DFT results

Q: What does r²SCAN give for hexagonal InHf4N3 (indium hafnium nitride) (P63/mmc)?
A: The bulk modulus K is 198 GPa.

Q: What does r2SCAN with HSE06 band edges give for O vacancy in Ca2ZrO4 (Pbam) (site 4g at 0.23 0.04 0) (remark: further charges may be stable)?
A: The ε(+2/+1) − Ev is 3.19 eV, the Ec − ε(+2/+1) is 2.27 eV, the ε(+1/0) − Ev is 4.14 eV and the Ec − ε(+1/0) is 1.33 eV.

Task: estimate the r²SCAN result for orthorhombic intermetallic ScNiIn2 (Cmcm).
Answer: average net Bader charge per Sc atom 1.52 e, average net Bader charge per Ni atom -0.93 e and average net Bader charge per In atom -0.29 e

Q: What does HSE06 give for monoclinic LaCuSe2 (lanthanum copper selenide) (P21/c)?
A: The high-frequency dielectric constant ε∞ is 8.28, the refractive index n is 2.88, the birefringence Δn is 0.117, the optical reflectivity at photon energies below Eg is 0.235 and the electronic polarizability is 15.8 Å³ per formula unit.